{"formula": "Ir(111) on TiO2-terminated cubic perovskite-structured SrTiO3(001)", "xc": "r2SCAN+rVV10", "interfacial spacing d [Å]": 2.15}
{"formula": "C10H18CuN4O14P4", "sg": "P-1", "xc": "DFT-HSE06", "calculated smallest direct gap [eV]": 3.93}
{"formula": "Cu2ZnI4", "sg": "I-42m", "xc": "DFT-PBEsol", "bulk modulus [GPa]": 24}
{"formula": "NbMoAl", "sg": "Imma", "xc": "PET-OMat-S (machine-learned potential)", "formation energy per atom [eV atom⁻¹]": -0.2}
{"formula": "Sc6P2S3", "sg": "C2/m", "xc": "DFT-r2SCAN", "C11 [GPa]": 161, "C12 [GPa]": 47.5, "C13 [GPa]": 59.9, "C22 [GPa]": 163, "C23 [GPa]": 59.5, "C33 [GPa]": 159}
{"formula": "Ag2MgSnS4", "sg": "I-4", "xc": "DFT-r2SCAN", "remark": "signs depend on the cell's orientation", "d14 [pC/N]": 17.8, "d15 [pC/N]": -2.0, "d31 [pC/N]": -0.7, "d36 [pC/N]": 10.8}
{"formula": "Y3AlGeO8", "sg": "Cm", "xc": "DFT-PBEsol", "effective mass of electrons [mₑ]": 0.47}
{"formula": "V1.25Ga0.75O3", "sg": "C2/c", "case": "random alloy", "xc": "r2SCAN+U", "V/N [Å³ per atom]": 10}